Within r²SCAN, LaYTa2O8 (P2) (-1.2% biaxial strain in the (001) plane) is found to have a longest distance from Ta to its first shell of neighbours of 2.239 Å and a strain normal to the (001) plane of 0.916 %.